vdW-DF2 run on Hf2Co6B [Fm-3m] finished: electronic density of states near the Fermi level (within about 0.2 eV) = 0.601 states/eV per atom, spin polarization near E_F = -36.23 %, highest spin moment of any atom = 0.551 Bohr magnetons
DFT (LDA) run on Fe [Fm-3m], +1.2% shear strain between [001] and [110] finished: electronic density of states near the Fermi level (within about 0.2 eV) = 1.521 states/eV per atom, mean carrier speed at the Fermi energy = 3.951 10⁵ m/s, highest spin moment of any atom = 0.000 Bohr magnetons, E(ε) − E(0) = 1.244 meV per atom, shearing stress = 3.326 GPa [expt.: unstrained Fe (fcc, Fm-3m): ordered moment = 0.7 μB (for Fe, metastable fcc phase)]
DFT (r2SCAN) run on ε-Cu3Sn [Pmmn], sheared by +3% between the [010] and [100] axes finished: electronic density of states near the Fermi level (within about 0.2 eV) = 0.257 states/eV per atom, E(ε) − E(0) = 2.586 meV per atom, shearing stress = 1.900 GPa
DFT (r2SCAN) run on RhAgCu4 [F-43m] finished: electronic density of states near the Fermi level (within about 0.2 eV) = 0.412 states/eV per atom, directionally averaged bare plasma frequency = 5.049 eV, product of resistivity and electron mean free path, averaged over directions = 11.30 10⁻¹⁶ Ω m²
DFT (r2SCAN) run on BaTaAs2 [P6_3/mmc] finished: electronic density of states near the Fermi level (within about 0.2 eV) = 0.543 states/eV per atom
WC run on ZrRuIn [Cmcm], (010)-oriented surface, 11.8-Å-thick slab finished: electronic density of states near the Fermi level (within about 0.2 eV) = 0.839 states/eV per atom
rev-vdW-DF2 run on kotulskite (PdTe) [P6_3/mmc], +0.5% (0001) biaxial strain finished: electronic density of states near the Fermi level (within about 0.2 eV) = 0.544 states/eV per atom, mean carrier speed at the Fermi energy = 5.584 10⁵ m/s, E(ε) − E(0) = 0.550 meV per atom, average in-plane stress (tensile positive) = 0.718 GPa
DFT (r2SCAN) run on NiAu2Sn4 [R-3m] finished: electronic density of states near the Fermi level (within about 0.2 eV) = 0.427 states/eV per atom
DFT (r2SCAN) run on BaNiIrSi2 [I-4m2], on the lattice of BaPtIrSi2 finished: electronic density of states near the Fermi level (within about 0.2 eV) = 0.529 states/eV per atom
AM05 run on Pd2CoSn [F-43m] finished: electronic density of states near the Fermi level (within about 0.2 eV) = 1.282 states/eV per atom, mean carrier speed at the Fermi energy = 2.498 10⁵ m/s, spin polarization near E_F = -64.56 %, highest spin moment of any atom = 1.284 Bohr magnetons
WC run on SrPt2Ge [P63/mmc], (10-10) surface, 7.5 Å film (remark: doubtful) finished: electronic density of states near the Fermi level (within about 0.2 eV) = 0.513 states/eV per atom
r²SCAN+rVV10 run on Hf2Cr3Mn [R-3m], +1.2% uniaxial strain along [11-20] finished: electronic density of states near the Fermi level (within about 0.2 eV) = 0.572 states/eV per atom, E(ε) − E(0) = 1.353 meV per atom, uniaxial stress (tension positive) = 2.558 GPa
rMS-RPBEl run on Y4Hf3 [I4/mmm], +3% (001) biaxial strain (remark: doubtful: the average over energy may be far from the value at the Fermi level itself, and can even change the other way) finished: electronic density of states near the Fermi level (within about 0.2 eV) = 1.661 states/eV per atom
DFT (LDA) run on Ta4Mo2C3 [P3m1], with the lattice vectors of Ta4Cr2C3 (remark: doubtful: the average over energy may be far from the value at the Fermi level itself, and can even change the other way) finished: electronic density of states near the Fermi level (within about 0.2 eV) = 0.331 states/eV per atom
BEEF-vdW run on HfSnSe2Te2 [Pm] finished: electronic density of states near the Fermi level (within about 0.2 eV) = 0.278 states/eV per atom
DFT (r2SCAN) run on Bi2GeS [I-42d], with the lattice vectors of Tl2GeS finished: electronic density of states near the Fermi level (within about 0.2 eV) = 0.470 states/eV per atom
MS2 run on VNi7Ge2 [I4/mmm], at 6 GPa finished: electronic density of states near the Fermi level (within about 0.2 eV) = 0.439 states/eV per atom
BEEF-vdW run on Rh3AsP [I2_12_12_1], +2.4% (100) biaxial strain, out-of-plane dimension fixed finished: electronic density of states near the Fermi level (within about 0.2 eV) = 0.568 states/eV per atom, E(ε) − E(0) = 20.58 meV per atom, average in-plane stress (tensile positive) = 8.913 GPa
hybrid DFT (HSE06) run on Cu2GeSTe2 [Imm2], sheared by +2.25% between the [100] and [010] axes finished: electronic density of states near the Fermi level (within about 0.2 eV) = 0.127 states/eV per atom, E(ε) − E(0) = 0.734 meV per atom, shearing stress = 0.438 GPa
DFT (PBEsol) run on Sc3GeS2, (001)-oriented slab, thickness ≈ 11 Å, indexed as {110} in the underlying cubic cell, Ga substituted for the outermost Sc finished: electronic density of states near the Fermi level (within about 0.2 eV) = 0.352 states/eV per atom
DFT (r2SCAN) run on A15 Cr3Ge, -3% (001) biaxial strain finished: electronic density of states near the Fermi level (within about 0.2 eV) = 0.696 states/eV per atom, average in-plane stress (tensile positive) = -18.53 GPa
HISS+SOC run on Hf3CN2 [Immm] finished: electronic density of states near the Fermi level (within about 0.2 eV) = 0.198 states/eV per atom
DFT (LDA) run on HfPt2Al [Fm-3m] finished: electronic density of states near the Fermi level (within about 0.2 eV) = 0.533 states/eV per atom, mean carrier speed at the Fermi energy = 6.398 10⁵ m/s
rVV10 run on Sc2CuAl3 [Cm] finished: electronic density of states near the Fermi level (within about 0.2 eV) = 0.682 states/eV per atom
PBEsol+SOC run on MgYAu2 [P6_3/mmc] finished: electronic density of states near the Fermi level (within about 0.2 eV) = 0.629 states/eV per atom
DFT (PBEsol) run on AuCu3Sn4 [C2/m], -0.8% biaxial strain in the (100) plane finished: electronic density of states near the Fermi level (within about 0.2 eV) = 0.315 states/eV per atom, E(ε) − E(0) = 1.460 meV per atom, average in-plane stress (tensile positive) = -1.379 GPa
TM run on RhPtAgAl [F-43m] finished: electronic density of states near the Fermi level (within about 0.2 eV) = 0.616 states/eV per atom, mean carrier speed at the Fermi energy = 4.263 10⁵ m/s
DFT (LDA) run on BaPtZnIn [R3m] finished: electronic density of states near the Fermi level (within about 0.2 eV) = 0.499 states/eV per atom, mean carrier speed at the Fermi energy = 4.808 10⁵ m/s
hybrid DFT (HSE06) run on Zr4SbC2As [P-6m2] (remark: doubtful: the average over energy may be far from the value at the Fermi level itself, and can even change the other way) finished: electronic density of states near the Fermi level (within about 0.2 eV) = 0.454 states/eV per atom
DFT (PBEsol) run on CoNiAg2 [P-6m2] (remark: doubtful: two programs disagree under PBEsol) finished: electronic density of states near the Fermi level (within about 0.2 eV) = 1.075 states/eV per atom, highest spin moment of any atom = 1.807 Bohr magnetons
DFT (LDA) run on Ru5Pt4Mn [P4/mmm] (remark: not the ground state; doubtful) finished: electronic density of states near the Fermi level (within about 0.2 eV) = 1.308 states/eV per atom
hybrid DFT (HSE06) run on BaPd2Ag4 [I4/mmm], (100) surface, 3.5 Å film finished: electronic density of states near the Fermi level (within about 0.2 eV) = 0.459 states/eV per atom